Computed values

NaMgRbTe₂ (space group No. 119) / PBEsol / static dielectric constant: 12.1